DFT results

Lu1 Rb1 S2(10-14) surface (R-3m, #166), top layer S, then RbLu, from the bulk band edges; HSE06; surface ionization energy 5.09 eV
AlF3 (Cmcm), (110) surface; r2SCAN; surface ionization energy 10.54 eV
Cr1 Fe1 O6 Te1(110) surface (P-421m, #113); r2SCAN; surface ionization energy 6.78 eV
ordered Mg0.5Cd0.25Zn0.25S(102) surface (I-42m, #121), top layer Mg2CdZnS4, then Mg2CdZnS4, from the bulk band edges; HSE06; surface ionization energy 6.99 eV
GaAl3O6 (R-3), (0001) surface, ending in Ga over 3 O, from the bulk band edges; HSE06; surface ionization energy 7.23 eV
Cu2Ta4O11 (C2/c), (10-1) surface; r2SCAN+U; surface ionization energy 6.09 eV
Cu2 O5 S2 Sc2 Sr3(001) surface (I4/mmm, #139), top layer half a plane of Cu, then S, from the bulk band edges; r2SCAN; surface ionization energy 5.07 eV
Ge4 Mn1 Se5, (100) thin film, roughly 9 Å in thickness, outermost Ge sites occupied by Sn; HSE06; ionization potential 4.14 eV
SrGa2As2 (P2/m), (001) surface, ending in Ga over As and Sr, from the bulk band edges; r2SCAN; surface ionization energy 3.39 eV
Cu3 Po4 Ta1(100) surface (P-43m, #215); r2SCAN; surface ionization energy 4.23 eV
Ba2 Ce1 O6 Pt1(111) surface (Fm-3m, #225), top layer half a plane of Pt, then BaO3, from the bulk band edges; r2SCAN; surface ionization energy 4.57 eV
lead(IV) sulfide(010) surface (Pnnm, #58), t_film = 10.5 Å; r2SCAN; surface ionization energy 4.34 eV